First-principles data

formula; space group; functional; unit cell volume (54 atoms) [Å³]
hexagonal U8O19; P63/mcm; r2SCAN+U; 820.3